Computed values

Within BEEF-vdW, Hg2IrCu3 (R-3m) is found to have a unit cell volume (hexagonal axes, 18 atoms) of 293.3 Å³.

Al4PAs2Sb (Cm) was studied in PET-OMat-S (machine-learned potential), where its volume of the conventional unit cell equals 389.8 Å³, its number of atoms in the cell equals 16 and its volume per atom equals 24.37 Å³.